DFT results

formula; symmetry; system; functional; result
beta-Br₃CsPb; -; uniaxially strained by -1% along [100]; PET-MAD-S 1.6 (machine-learned potential); "strain energy per atom 0.235 meV atom⁻¹; σ_uniaxial (tensile > 0) -0.184 GPa"
C₃Cd₂N₆Zn; C2/m; +1% equibiaxial strain in (010); GGA-PBEsol; "strain energy per atom 1.654 meV atom⁻¹; average of the two in-plane principal stresses (tension taken as positive) 2.176 GPa"
In2Si2O7; C2/m; -0.8% uniaxial strain along [001]; r²SCAN; "strain energy per atom 0.510 meV atom⁻¹; σ_uniaxial (tensile > 0) -1.224 GPa"
CoNiP (cobalt nickel phosphide); P4/nmm; +3% equibiaxial strain in (100); OFR2; "strain energy per atom 19.25 meV atom⁻¹; average of the two in-plane principal stresses (tension taken as positive) 9.456 GPa"
Na₂AgTlF₆ (sodium silver thallium fluoride); R3; -3% equibiaxial strain in (11-20); PET-MAD-S 1.6 (machine-learned potential); "strain energy per atom 4.222 meV atom⁻¹; average of the two in-plane principal stresses (tension taken as positive) -1.566 GPa"
calcium ferrite-type Al₂CaO₄; -; +1.5% equibiaxial strain in (001); r²SCAN; "strain energy per atom 4.944 meV atom⁻¹; average of the two in-plane principal stresses (tension taken as positive) 5.779 GPa"
intermetallic SrPdCu₄; P-6m2; +1.5% equibiaxial strain in (0001); PET-MAD-S 1.6 (machine-learned potential); "strain energy per atom 2.774 meV atom⁻¹; average of the two in-plane principal stresses (tension taken as positive) 1.766 GPa"
ordered InSb₀.₇₅P₀.₂₅; Cm; uniaxially strained by +2% along [001]; r²SCAN; "strain energy per atom 2.496 meV atom⁻¹; σ_uniaxial (tensile > 0) 1.265 GPa"
Ca3PdGa3Ge2; P-62m; +1% biaxial strain in the (0001) plane; PET-OMAD-S (machine-learned potential); "strain energy per atom 1.430 meV atom⁻¹; average of the two in-plane principal stresses (tension taken as positive) 1.119 GPa"
Ag₂SSe₃SiZn; Cm; under biaxial strain of -2.4% in the (100) plane, other dimensions fixed; r²SCAN; "strain energy per atom 11.90 meV atom⁻¹; average of the two in-plane principal stresses (tension taken as positive) -3.505 GPa"
C₃N₆Y₂; C2/m; under biaxial strain of -4.5% in the (001) plane, other dimensions fixed; GGA-PBEsol; "strain energy per atom 35.35 meV atom⁻¹; average of the two in-plane principal stresses (tension taken as positive) -11.12 GPa"
Sn5STe4; Imm2; +3% biaxial strain in the (100) plane, other dimensions held; N12; "strain energy per atom 10.64 meV atom⁻¹; average of the two in-plane principal stresses (tension taken as positive) 1.646 GPa"
CoI3; C2/m; -1.6% uniaxial strain along [010]; rev-vdW-DF2; "strain energy per atom 1.454 meV atom⁻¹; σ_uniaxial (tensile > 0) -0.943 GPa"
ordered Sn₀.₅Ge₀.₅; R-3m; +2% equibiaxial strain in (0001); GFN1-xTB (tight binding); "strain energy per atom 5.447 meV atom⁻¹; average of the two in-plane principal stresses (tension taken as positive) 1.478 GPa"
gamma-InSe; -; under biaxial strain of +2.4% in the (10-10) plane, other dimensions fixed; MACE-MPA-0+D3(BJ) (machine-learned potential); "strain energy per atom 6.074 meV atom⁻¹; average of the two in-plane principal stresses (tension taken as positive) 1.248 GPa"
ordered In₀.₈Ga₀.₂N; I-4; under biaxial strain of +2.4% in the (001) plane, other dimensions fixed; r2SCAN+D4; "strain energy per atom 16.21 meV atom⁻¹; average of the two in-plane principal stresses (tension taken as positive) 7.045 GPa"
ordered Cd₀.₈Hg₀.₂O; C2/m; +2.4% equibiaxial strain in (001); r²SCAN; "strain energy per atom 7.593 meV atom⁻¹; average of the two in-plane principal stresses (tension taken as positive) 3.727 GPa"
ZnSnSb₂ (zinc tin antimonide); I-42d; uniaxially strained by -1.5% along [100]; r²SCAN; "strain energy per atom 1.078 meV atom⁻¹; σ_uniaxial (tensile > 0) -0.715 GPa"
ordered PbS₀.₄Se₀.₆; I4/mmm; -1.5% equibiaxial strain in (001); PET-OMAD-S (machine-learned potential); "strain energy per atom 5.590 meV atom⁻¹; average of the two in-plane principal stresses (tension taken as positive) -2.280 GPa"
ZnTiN₂ (zinc titanium nitride); I-42d; under +1.12% shear between [001] and [100]; PET-OMAD-S (machine-learned potential); "strain energy per atom 0.293 meV atom⁻¹; τ 0.770 GPa"
ZnMoN₂ (zinc molybdenum nitride); P6₃/mmc; -1.5% equibiaxial strain in (10-10); PET-MAD-S 1.6+D3(BJ) (machine-learned potential); "strain energy per atom 8.360 meV atom⁻¹; average of the two in-plane principal stresses (tension taken as positive) -9.432 GPa"
D022 Al₃V; -; +1% equibiaxial strain in (110); MACE-MPA-0 (machine-learned potential); "strain energy per atom 2.831 meV atom⁻¹; average of the two in-plane principal stresses (tension taken as positive) 3.130 GPa"
rhombohedral Bi₂Se₃; -; ε = -4.5% along [0001], all other strain components zero; r2SCAN+D3(BJ); "strain energy per atom 8.274 meV atom⁻¹; σ_uniaxial (tensile > 0) -2.250 GPa"
Br₃ClKOV; P1; +0.75% equibiaxial strain in (001); r²SCAN; "strain energy per atom 0.123 meV atom⁻¹; average of the two in-plane principal stresses (tension taken as positive) 0.097 GPa"